| crystal | symmetry | system | method | remark | result |
|---|---|---|---|---|---|
| baddeleyite (ZrO2) | - | conduction electrons | r2SCAN+SOC | - | Seebeck coefficient α for a doping density of 1e+18/cm³ at 900 K -761 μV K⁻¹; Seebeck coefficient α for a doping density of 1e+19/cm³ at 900 K -563 μV K⁻¹; Seebeck coefficient α for a doping density of 1e+20/cm³ at 900 K -366 μV K⁻¹; Seebeck coefficient α for a doping density of 1e+21/cm³ at 900 K -179 μV K⁻¹ |
| GaTe | R3m | hole carriers | r2SCAN+SOC | The undoped crystal's own electrons and holes change the coefficient by 10 μV/K or more up to 10¹⁸ per cm³ at 600 K and up to 10¹⁹ at 900 K, and the second set's often at heavier doping and lower temperature too. Those values hang on the gap, and on giving electrons and holes the same relaxation time. r2SCAN usually makes a gap too narrow. HSE06 gives these bands a gap of 0.87 eV | Seebeck coefficient α for a doping density of 1e+18/cm³ at 900 K 70 μV K⁻¹; Seebeck coefficient α for a doping density of 1e+19/cm³ at 900 K 292 μV K⁻¹; Seebeck coefficient α for a doping density of 1e+20/cm³ at 900 K 146 μV K⁻¹ |
| NaSr3BiO6 | R-3c | conduction electrons | r2SCAN+SOC | - | Seebeck coefficient α for a doping density of 1e+18/cm³ at 900 K -550 μV K⁻¹; Seebeck coefficient α for a doping density of 1e+19/cm³ at 900 K -353 μV K⁻¹; Seebeck coefficient α for a doping density of 1e+20/cm³ at 900 K -170 μV K⁻¹; Seebeck coefficient α for a doping density of 1e+21/cm³ at 900 K -47 μV K⁻¹ |
| YScO3 | Ibca | electrons | r2SCAN+SOC | - | Seebeck coefficient α for a doping density of 1e+18/cm³ at 900 K -664 μV K⁻¹; Seebeck coefficient α for a doping density of 1e+19/cm³ at 900 K -467 μV K⁻¹; Seebeck coefficient α for a doping density of 1e+20/cm³ at 900 K -276 μV K⁻¹; Seebeck coefficient α for a doping density of 1e+21/cm³ at 900 K -123 μV K⁻¹ |
| BaZnCl4 | Pbcn | conduction electrons | r2SCAN+SOC | - | Seebeck coefficient α for a doping density of 1e+18/cm³ at 900 K -606 μV K⁻¹; Seebeck coefficient α for a doping density of 1e+19/cm³ at 900 K -410 μV K⁻¹; Seebeck coefficient α for a doping density of 1e+20/cm³ at 900 K -231 μV K⁻¹; Seebeck coefficient α for a doping density of 1e+21/cm³ at 900 K -100 μV K⁻¹ |
| Sr2GaSbO6 | Fm-3m | hole carriers | r2SCAN+SOC | - | Seebeck coefficient α for a doping density of 1e+18/cm³ at 900 K 834 μV K⁻¹; Seebeck coefficient α for a doping density of 1e+19/cm³ at 900 K 636 μV K⁻¹; Seebeck coefficient α for a doping density of 1e+20/cm³ at 900 K 438 μV K⁻¹; Seebeck coefficient α for a doping density of 1e+21/cm³ at 900 K 241 μV K⁻¹ |
| N2H9InP2O8 | Fdd2 | electrons | r2SCAN+SOC | - | Seebeck coefficient α for a doping density of 1e+18/cm³ at 900 K -538 μV K⁻¹; Seebeck coefficient α for a doping density of 1e+19/cm³ at 900 K -341 μV K⁻¹; Seebeck coefficient α for a doping density of 1e+20/cm³ at 900 K -159 μV K⁻¹ |
| ZnCo2Se4 | Fd-3m | conduction electrons | r2SCAN+SOC | The undoped crystal's own electrons and holes change the coefficient by 10 μV/K or more up to 10¹⁸ per cm³ at 300 K, up to 10¹⁹ at 600 K and up to 10²⁰ at 900 K, and the second set's often at heavier doping and lower temperature too. Those values hang on the gap, and on giving electrons and holes the same relaxation time. r2SCAN usually makes a gap too narrow. HSE06 gives these bands a gap of 0.91 eV | Seebeck coefficient α for a doping density of 1e+18/cm³ at 900 K -126 μV K⁻¹; Seebeck coefficient α for a doping density of 1e+19/cm³ at 900 K -147 μV K⁻¹; Seebeck coefficient α for a doping density of 1e+20/cm³ at 900 K -266 μV K⁻¹; Seebeck coefficient α for a doping density of 1e+21/cm³ at 900 K -193 μV K⁻¹ |
| GaSnO(BO3) | Pnma | conduction electrons | r2SCAN+SOC | - | Seebeck coefficient α for a doping density of 1e+18/cm³ at 900 K -762 μV K⁻¹; Seebeck coefficient α for a doping density of 1e+19/cm³ at 900 K -564 μV K⁻¹; Seebeck coefficient α for a doping density of 1e+20/cm³ at 900 K -365 μV K⁻¹; Seebeck coefficient α for a doping density of 1e+21/cm³ at 900 K -166 μV K⁻¹ |
| Bi4Te3Se3 | R3m | hole carriers | r2SCAN+SOC | The undoped crystal's own electrons and holes change the coefficient by 10 μV/K or more up to 10¹⁹ per cm³ at 300 K, up to 10²⁰ at 600 K and up to 10²⁰ at 900 K, and the second set's often at heavier doping and lower temperature too. Those values hang on the gap, and on giving electrons and holes the same relaxation time. r2SCAN usually makes a gap too narrow. HSE06 gives these bands a gap of 0.17 eV | Seebeck coefficient α for a doping density of 1e+20/cm³ at 900 K 151 μV K⁻¹; Seebeck coefficient α for a doping density of 1e+21/cm³ at 900 K 101 μV K⁻¹ |
| Ba2SnSe2S2 | P21/m | conduction electrons | r2SCAN+SOC | - | Seebeck coefficient α for a doping density of 1e+18/cm³ at 900 K -625 μV K⁻¹; Seebeck coefficient α for a doping density of 1e+19/cm³ at 900 K -428 μV K⁻¹; Seebeck coefficient α for a doping density of 1e+20/cm³ at 900 K -246 μV K⁻¹; Seebeck coefficient α for a doping density of 1e+21/cm³ at 900 K -105 μV K⁻¹ |
| Ge2OF5 | C2/m | conduction electrons | r2SCAN+SOC | - | Seebeck coefficient α for a doping density of 1e+18/cm³ at 900 K -568 μV K⁻¹; Seebeck coefficient α for a doping density of 1e+19/cm³ at 900 K -371 μV K⁻¹; Seebeck coefficient α for a doping density of 1e+20/cm³ at 900 K -184 μV K⁻¹; Seebeck coefficient α for a doping density of 1e+21/cm³ at 900 K -52 μV K⁻¹ |
| Ag2HgSiTe2Se2 | C2 | electrons | r2SCAN+SOC | The undoped crystal's own electrons and holes change the coefficient by 10 μV/K or more up to 10¹⁹ per cm³ at 900 K, and the second set's often at heavier doping and lower temperature too. Those values hang on the gap, and on giving electrons and holes the same relaxation time. r2SCAN usually makes a gap too narrow. HSE06 gives these bands a gap of 0.88 eV | Seebeck coefficient α for a doping density of 1e+18/cm³ at 900 K -266 μV K⁻¹; Seebeck coefficient α for a doping density of 1e+19/cm³ at 900 K -293 μV K⁻¹; Seebeck coefficient α for a doping density of 1e+20/cm³ at 900 K -171 μV K⁻¹ |
| ZnInPS | R3m | holes | HSE06+SOC | - | Seebeck coefficient α for a doping density of 1e+18/cm³ at 900 K 653 μV K⁻¹; Seebeck coefficient α for a doping density of 1e+19/cm³ at 900 K 456 μV K⁻¹; Seebeck coefficient α for a doping density of 1e+20/cm³ at 900 K 265 μV K⁻¹; Seebeck coefficient α for a doping density of 1e+21/cm³ at 900 K 99 μV K⁻¹ |
| fergusonite LaNbO4 | C2/c | electrons | r2SCAN+SOC | - | Seebeck coefficient α for a doping density of 1e+18/cm³ at 900 K -798 μV K⁻¹; Seebeck coefficient α for a doping density of 1e+19/cm³ at 900 K -600 μV K⁻¹; Seebeck coefficient α for a doping density of 1e+20/cm³ at 900 K -402 μV K⁻¹; Seebeck coefficient α for a doping density of 1e+21/cm³ at 900 K -207 μV K⁻¹ |
| Cu2B2Se3S | C2 | conduction electrons | HSE06+SOC | - | Seebeck coefficient α for a doping density of 1e+18/cm³ at 900 K -576 μV K⁻¹; Seebeck coefficient α for a doping density of 1e+19/cm³ at 900 K -381 μV K⁻¹; Seebeck coefficient α for a doping density of 1e+20/cm³ at 900 K -211 μV K⁻¹; Seebeck coefficient α for a doping density of 1e+21/cm³ at 900 K -92 μV K⁻¹ |
| monoclinic LaBO3 | - | hole carriers | HSE06+SOC | - | Seebeck coefficient α for a doping density of 1e+18/cm³ at 900 K 715 μV K⁻¹; Seebeck coefficient α for a doping density of 1e+19/cm³ at 900 K 516 μV K⁻¹; Seebeck coefficient α for a doping density of 1e+20/cm³ at 900 K 320 μV K⁻¹; Seebeck coefficient α for a doping density of 1e+21/cm³ at 900 K 142 μV K⁻¹ |
| K4ZnP2 | R-3m | holes | HSE06+SOC | - | Seebeck coefficient α for a doping density of 1e+18/cm³ at 900 K 821 μV K⁻¹; Seebeck coefficient α for a doping density of 1e+19/cm³ at 900 K 624 μV K⁻¹; Seebeck coefficient α for a doping density of 1e+20/cm³ at 900 K 425 μV K⁻¹; Seebeck coefficient α for a doping density of 1e+21/cm³ at 900 K 224 μV K⁻¹ |
| SrLaI4 | C2/c | conduction electrons | r2SCAN+SOC | The undoped crystal's own electrons and holes change the coefficient by 10 μV/K or more up to 10²⁰ per cm³ at 300 K, up to 10²⁰ at 600 K and up to 10²¹ at 900 K, and the second set's often at heavier doping and lower temperature too. Those values, of which some even have their sign reversed, hang on the overlap, and on giving electrons and holes the same relaxation time. r2SCAN can close a real gap | Seebeck coefficient α for a doping density of 1e+18/cm³ at 900 K 17 μV K⁻¹; Seebeck coefficient α for a doping density of 1e+19/cm³ at 900 K 17 μV K⁻¹; Seebeck coefficient α for a doping density of 1e+20/cm³ at 900 K 17 μV K⁻¹; Seebeck coefficient α for a doping density of 1e+21/cm³ at 900 K 35 μV K⁻¹ |
| GaH2(BH4) | C2/c | hole carriers | HSE06+SOC | - | Seebeck coefficient α for a doping density of 1e+18/cm³ at 900 K 745 μV K⁻¹; Seebeck coefficient α for a doping density of 1e+19/cm³ at 900 K 546 μV K⁻¹; Seebeck coefficient α for a doping density of 1e+20/cm³ at 900 K 349 μV K⁻¹; Seebeck coefficient α for a doping density of 1e+21/cm³ at 900 K 160 μV K⁻¹ |
| ZnGa2O4 | Imma | hole carriers | r2SCAN+SOC | - | Seebeck coefficient α for a doping density of 1e+18/cm³ at 900 K 822 μV K⁻¹; Seebeck coefficient α for a doping density of 1e+19/cm³ at 900 K 624 μV K⁻¹; Seebeck coefficient α for a doping density of 1e+20/cm³ at 900 K 426 μV K⁻¹; Seebeck coefficient α for a doping density of 1e+21/cm³ at 900 K 228 μV K⁻¹ |
| alpha-UOF4 | - | hole carriers | r2SCAN+SOC | The holes are so heavy that they may hop rather than move in bands, which the calculation assumes | Seebeck coefficient α for a doping density of 1e+18/cm³ at 900 K 883 μV K⁻¹; Seebeck coefficient α for a doping density of 1e+19/cm³ at 900 K 685 μV K⁻¹; Seebeck coefficient α for a doping density of 1e+20/cm³ at 900 K 486 μV K⁻¹; Seebeck coefficient α for a doping density of 1e+21/cm³ at 900 K 286 μV K⁻¹ |
| CdSnSbP | I212121 | hole carriers | HSE06+SOC | - | Seebeck coefficient α for a doping density of 1e+18/cm³ at 900 K -65 μV K⁻¹; Seebeck coefficient α for a doping density of 1e+19/cm³ at 900 K 305 μV K⁻¹; Seebeck coefficient α for a doping density of 1e+20/cm³ at 900 K 214 μV K⁻¹; Seebeck coefficient α for a doping density of 1e+21/cm³ at 900 K 98 μV K⁻¹ |
| K3ScSi2O7 | P63/mmc | hole carriers | r2SCAN+SOC | - | Seebeck coefficient α for a doping density of 1e+18/cm³ at 900 K 763 μV K⁻¹; Seebeck coefficient α for a doping density of 1e+19/cm³ at 900 K 565 μV K⁻¹; Seebeck coefficient α for a doping density of 1e+20/cm³ at 900 K 368 μV K⁻¹; Seebeck coefficient α for a doping density of 1e+21/cm³ at 900 K 187 μV K⁻¹ |
| cubic Sc2O3 | - | hole carriers | HSE06+SOC | - | Seebeck coefficient α for a doping density of 1e+18/cm³ at 900 K 821 μV K⁻¹; Seebeck coefficient α for a doping density of 1e+19/cm³ at 900 K 622 μV K⁻¹; Seebeck coefficient α for a doping density of 1e+20/cm³ at 900 K 424 μV K⁻¹; Seebeck coefficient α for a doping density of 1e+21/cm³ at 900 K 223 μV K⁻¹ |
| dolomite-type SrSn(BO3)2 | - | conduction electrons | r2SCAN+SOC | - | Seebeck coefficient α for a doping density of 1e+18/cm³ at 900 K -594 μV K⁻¹; Seebeck coefficient α for a doping density of 1e+19/cm³ at 900 K -397 μV K⁻¹; Seebeck coefficient α for a doping density of 1e+20/cm³ at 900 K -210 μV K⁻¹; Seebeck coefficient α for a doping density of 1e+21/cm³ at 900 K -76 μV K⁻¹ |
| Cs2KSmCl6 | Fm-3m | conduction electrons | r2SCAN+SOC | - | Seebeck coefficient α for a doping density of 1e+18/cm³ at 900 K -772 μV K⁻¹; Seebeck coefficient α for a doping density of 1e+19/cm³ at 900 K -573 μV K⁻¹; Seebeck coefficient α for a doping density of 1e+20/cm³ at 900 K -375 μV K⁻¹; Seebeck coefficient α for a doping density of 1e+21/cm³ at 900 K -181 μV K⁻¹ |
| Sc4C3 | I-43d | conduction electrons | r2SCAN+SOC | The undoped crystal's own electrons and holes change the coefficient by 10 μV/K or more up to 10¹⁸ per cm³ at 600 K and up to 10¹⁹ at 900 K, and the second set's often at heavier doping and lower temperature too. Those values, of which some even have their sign reversed, hang on the gap, and on giving electrons and holes the same relaxation time. r2SCAN usually makes a gap too narrow. HSE06 gives these bands a gap of 1.01 eV | Seebeck coefficient α for a doping density of 1e+18/cm³ at 900 K 234 μV K⁻¹; Seebeck coefficient α for a doping density of 1e+19/cm³ at 900 K -167 μV K⁻¹; Seebeck coefficient α for a doping density of 1e+20/cm³ at 900 K -347 μV K⁻¹; Seebeck coefficient α for a doping density of 1e+21/cm³ at 900 K -195 μV K⁻¹ |
| CsLaCdTe3 | Cmcm | conduction electrons | r2SCAN+SOC | - | Seebeck coefficient α for a doping density of 1e+18/cm³ at 900 K -659 μV K⁻¹; Seebeck coefficient α for a doping density of 1e+19/cm³ at 900 K -461 μV K⁻¹; Seebeck coefficient α for a doping density of 1e+20/cm³ at 900 K -267 μV K⁻¹; Seebeck coefficient α for a doping density of 1e+21/cm³ at 900 K -108 μV K⁻¹ |
| AlN | R3m | hole carriers | HSE06+SOC | - | Seebeck coefficient α for a doping density of 1e+18/cm³ at 900 K 822 μV K⁻¹; Seebeck coefficient α for a doping density of 1e+19/cm³ at 900 K 624 μV K⁻¹; Seebeck coefficient α for a doping density of 1e+20/cm³ at 900 K 427 μV K⁻¹; Seebeck coefficient α for a doping density of 1e+21/cm³ at 900 K 239 μV K⁻¹ |
| In2Ti2O7 | C2/m | hole carriers | r2SCAN+SOC | - | Seebeck coefficient α for a doping density of 1e+18/cm³ at 900 K 859 μV K⁻¹; Seebeck coefficient α for a doping density of 1e+19/cm³ at 900 K 661 μV K⁻¹; Seebeck coefficient α for a doping density of 1e+20/cm³ at 900 K 462 μV K⁻¹; Seebeck coefficient α for a doping density of 1e+21/cm³ at 900 K 264 μV K⁻¹ |
| ZnGa2Te2S2 | P1 | hole carriers | r2SCAN+SOC | - | Seebeck coefficient α for a doping density of 1e+18/cm³ at 900 K 692 μV K⁻¹; Seebeck coefficient α for a doping density of 1e+19/cm³ at 900 K 494 μV K⁻¹; Seebeck coefficient α for a doping density of 1e+20/cm³ at 900 K 300 μV K⁻¹; Seebeck coefficient α for a doping density of 1e+21/cm³ at 900 K 134 μV K⁻¹ |